- monolayer SnSe on AuIn2(111): r2SCAN+rVV10 rigid work of separation 0.672 J/m2, interfacial spacing 2.645 angstrom, contact work function 4.208 eV, vacuum level shift on adding the 2D layer -0.134 eV
- triclinic Ag2Te4O11 (space group P-1), mobile holes (h⁺): r2SCAN+SOC (remark: The holes are so heavy that they may hop rather than move in bands, which the calculation assumes) max. power factor/τ (T = 300 K) 4.6 ×10¹⁰ W/(m K² s), max. power factor/τ (T = 600 K) 4.3 ×10¹⁰ W/(m K² s), max. power factor/τ (T = 900 K) 4.3 ×10¹⁰ W/(m K² s)
- Cu3P (space group P63cm): HSE06 calculated energy gap 0.00 eV
- Y2Sc2Ir7Ge6 (space group Im-3m), disordered solid solution: r2SCAN formation energy per atom -0.93 eV per atom